DFT results

## In$_4$NiPd [P4/mmm]
r2SCAN results
cell volume: 124.0 Å³
number of atoms in the cell: 6

## ordered Hf$_{1.5}$Zr$_{0.5}$N [Imma]
PBE results
volume of the conventional unit cell (24 atoms): 377.6 Å³

## Sc4NiRu2Sn [R-3m]
r2SCAN results
conventional cell volume (hexagonal axes, 24 atoms): 421.2 Å³

## hcp Pd
PBEsol results
unit cell volume: 29.23 Å³
number of atoms in the cell: 2